RbLa$_{15}$Ge$_{6}$Te$_{12}$ in P$\bar{3}$1m, #162
functional: r2SCAN
unit cell volume: 1287 Å³
number of formula units Z: 1

Sr2PdPtSn6 in Amm2
functional: HSE06
unit cell volume (20 atoms): 523.8 Å³

CoMoCl$_{6}$ in C2, #5
functional: r2SCAN+U
unit cell volume: 411.5 Å³
number of formula units Z: 2

Ba$_{4}$Zr$_{2}$SnPbO$_{12}$ in I4/mmm, #139
functional: MACE-MPA-0 (machine-learned potential)
unit cell volume: 619.2 Å³
number of formula units Z: 2
volume per atom: 15.48 Å³